compound & symmetry & theory & remark & maximum drift velocity of electrons [10⁷ cm/s] \\
\hline
RbSnS3 & P-1 & ensemble Monte Carlo (on r2SCAN's valleys corrected by HSE06) & still rising where the simulation ends & 0.833 \\